Computed values

* Ta₂OsIrSi₂ (space group Pmc2₁): DFT (PBE) magnetic moment per atom 0.00 Bohr magnetons per atom
* K₂TaSbO₆ (space group R3̄m): r2SCAN meta-GGA magnetic moment per atom 0.00 Bohr magnetons per atom